{"formula": "Mn2V", "sg": "C2/m, monoclinic", "xc": "GGA-PBEsol", "volume of the conventional unit cell [Å³]": 132.9, "number of atoms in the cell": 12, "volume per atom [Å³]": 11.08}
{"formula": "SnGeTe2", "sg": "R-3m", "xc": "PET-OMAD-S (machine-learned potential)", "volume of the conventional unit cell (hexagonal axes, 12 atoms) [Å³]": 338.6}
{"formula": "Si4CSn3", "sg": "Pmm2, orthorhombic", "xc": "GFN1-xTB (tight binding)", "volume of the conventional unit cell [Å³]": 169.2, "number of atoms in the cell": 8}
{"formula": "ZnAu2SiS4", "sg": "I-42m, tetragonal", "xc": "PET-OMAD-S (machine-learned potential)", "volume of the conventional unit cell (16 atoms) [Å³]": 320.6}
{"formula": "Nb2CdSr3O9", "sg": "P-3m1, trigonal", "xc": "MACE-MPA-0+D3(BJ) (machine-learned potential)", "volume of the conventional unit cell (Z = 1) [Å³]": 214.3, "volume per atom [Å³]": 14.29}
{"formula": "Pd3Co2Fe", "sg": "Cm, monoclinic", "xc": "EAM (force field)", "volume of the conventional unit cell (Z = 2) [Å³]": 158.2, "volume per atom [Å³]": 13.19}
{"formula": "Ti3HfSi4", "sg": "Pm, monoclinic", "xc": "DFT-LDA", "volume of the conventional unit cell [Å³]": 118.1, "number of formula units Z": 1}
{"formula": "CuFeSc2C", "sg": "P4/mmm, tetragonal", "xc": "r2SCAN meta-GGA", "volume of the conventional unit cell [Å³]": 75.05, "number of atoms in the cell": 5}